DFT results

Compound & Symmetry & Case & Theory & Remark & Result & measured \\
\hline
SrGeO$_4$H$_2$ & No. 122 & free holes & r²SCAN + SOC & The holes are so heavy that they may hop rather than move in bands, which the calculation assumes & Seebeck coefficient at 300 K (doping 1e+18 per cm³) 781 μV/K; Seebeck coefficient at 300 K (doping 1e+19 per cm³) 583 μV/K; Seebeck coefficient at 300 K (doping 1e+20 per cm³) 385 μV/K; Seebeck coefficient at 300 K (doping 1e+21 per cm³) 192 μV/K & - \\
RhPdSn & No. 62 & - & r2SCAN meta-GGA & - & calculated band gap with spin-orbit coupling 0.00 eV & - \\
K$_3$AcSb$_2$Se$_6$ & No. 12 & - & r²SCAN+rVV10 & - & electrons per atom (filled shells, K 3p) 6.0; band centre from the valence band top (filled shells, K 3p) -13.48 eV; electrons per atom (filled shells, Ac 6d) 1.8; electrons per atom (filled shells, Ac 5f) 0.5; band centre from the valence band top (filled shells, Ac 5f) -2.89 eV; electrons per atom (filled shells, Sb 5s) 2.0 & - \\
SrCuScS$_3$ & No. 63 & - & r2SCAN meta-GGA & - & elastic constant (C44) 11.2 GPa; elastic constant (C55) 41.7 GPa; elastic constant (C66) 51.6 GPa & - \\
GaN & - & Cd$_\text{Ga}$–Fe$_\text{Ga}$ pair & HSE06 hybrid DFT & - & transition level above valence band (+1/0) 0.04 eV; transition level below conduction band (+1/0) 3.16 eV; transition level above valence band (0/-1) 0.75 eV; transition level below conduction band (0/-1) 2.45 eV & - \\
kesterite Cu2ZnSnSe4 & I-4 & - & HSE06 hybrid DFT & - & calculated band gap 0.9 eV & band gap = 1.04 eV \\
Cs2CaMnBr6 & P-3m1 & - & r²SCAN + SOC & - & magnetic anisotropy constant 0.0044 MJ/m³; magnetic anisotropy energy 0.0094 meV per magnetic atom & - \\
ZrHfO4 & I41/a & - & DD-RSH-CAM & doubtful: a label or description may not fit the structure that was computed & calculated band gap 6.9 eV & - \\
Sc$_6$GeAs$_3$S$_2$ & No. 12 & - & r2SCAN meta-GGA & - & shear modulus 61.3 GPa; Young's modulus 150 GPa; Poisson ratio 0.23; density 4.43 g/cm³; hydrostatic bulk modulus 92.0 GPa; universal anisotropy index 0.39 & - \\
NiGeS & No. 198 & - & HSE06 hybrid DFT & - & calculated band gap 0.2 eV & - \\
InBi & No. 129 & - & r²SCAN+rVV10 & - & percent change of axes for 1 percent of volume (a) 0.09; percent change of axes for 1 percent of volume (c) 0.81 & - \\
La$_{0.5}$Bi$_{0.5}$ScO$_3$/LaAl$_{0.5}$Lu$_{0.5}$O$_3$ grown on Sr$_{0.5}$Pb$_{0.5}$TiO$_3$(001) & - & - & a dielectric-dependent hybrid + SOC & this method failed a lab check: barrier for electrons & electron barrier from the first layer into the second 2.228 eV & - \\
In$_2$GaAlN$_4$ & No. 38 & +0.5% uniaxial strain along [100] & DFT (PBEsol) & - & onset of strong absorption (10 per μm) 2.475 eV; reflectance at 589 nm 21.40 %; refractive index at 589 nm 2.661; extinction coefficient at 589 nm 0.373; refractive index at 193 nm 2.282; extinction coefficient at 193 nm 1.546 & - \\
GaMoO$_3$ & No. 15 & - & r²SCAN+U & - & elastic constant (C46) -14.1 GPa & - \\
CuSn$_2$Sb$_3$ & No. 160 & (01$\bar{1}$5)-oriented surface & r²SCAN+rVV10 & - & surface energy 0.5 J/m² & - \\
Mg2Zn3SeS4 & I-4m2 & - & r2SCAN meta-GGA & - & strongest infrared line 278 cm-1; strongest infrared line's intensity 721 km/mol; total infrared intensity 3028 km/mol; highest polar longitudinal frequency 406 cm-1 & - \\
Na$_3$InCl$_6$ & No. 163 & - & r²SCAN+rVV10 & - & vibrational free energy (50 K) 28 meV/atom; vibrational free energy (100 K) 23 meV/atom; vibrational free energy (200 K) 2 meV/atom; vibrational free energy (298 K) -31 meV/atom; vibrational free energy (600 K) -173 meV/atom; vibrational free energy (1000 K) -422 meV/atom & - \\
Mg$_2$Au$_5$Al & No. 55 & - & r2SCAN meta-GGA & - & states at Fermi level with spin-orbit coupling 0.25 per eV per atom & - \\
ScAl$_2$F$_9$ & No. 164 & conduction electrons & HSE06 + SOC & The electrons are so heavy that they may hop rather than move in bands, which the calculation assumes & Seebeck coefficient at 900 K (doping 1e+18 per cm³) -907 μV/K; Seebeck coefficient at 900 K (doping 1e+19 per cm³) -709 μV/K; Seebeck coefficient at 900 K (doping 1e+20 per cm³) -510 μV/K; Seebeck coefficient at 900 K (doping 1e+21 per cm³) -310 μV/K & - \\
LaYNiPd & No. 38 & - & r2SCAN meta-GGA & - & resistivity times mean free path along worst axis 21.0 ×10⁻¹⁶ Ω m² & - \\
orthorhombic PbO & - & point defect Co$_\text{Pb}$ & r²SCAN+rVV10 with HSE06 band edges & - & unpaired electrons (charge +2) 3; unpaired electrons (charge +1) 2; unpaired electrons (charge 0) 3; unpaired electrons (charge -1) 2 & - \\
TaRhB & No. 63 & - & r2SCAN meta-GGA & - & site moments (Rh) 0.11 μB & - \\
VWMo$_2$ & No. 225 & - & r2SCAN meta-GGA & - & highest phonon energy 36 meV & - \\
Rb$_2$KInBr$_4$ & No. 10 & - & r²SCAN+rVV10 & - & energy above hull 31 meV/atom; cohesive energy 3.04 eV/atom; density 3.56 g/cm³ & - \\